formula & space group & functional & energy above hull [meV/atom] & cohesive energy [eV/atom] & density [g/cm³] & formation energy with spin-orbit coupling [eV/atom] & experiment \\
\hline
PdPtBr6 & P-31m & r²SCAN+rVV10 & 37 & 2.74 & 5.73 & -0.308 & - \\
UK$_2$O$_4$ & I4/mmm & r²SCAN & 0.0 & 5.50 & 5.08 & -2.885 & formation enthalpy = -1920.7 kJ/mol (298.15 K, solution calorimetry) \\